Computed values

Within r2SCAN + SOC, Li2SnN2 in P-3m1, No. 164 is found to have a valence spin splitting of 0.00 meV, a valence spin splitting coefficient α of 0.00 eV Å, a conduction spin splitting of 0.00 meV and a conduction spin splitting coefficient α of 0.00 eV Å.
Within r2SCAN+U, ferrous sulphite in R-3, No. 148 (temp. 300 K) is found to have a lattice thermal conductivity (a) of 2.1 W/(m K), a lattice thermal conductivity (b) of 2.1 W/(m K) and a lattice thermal conductivity (c) of 2.5 W/(m K).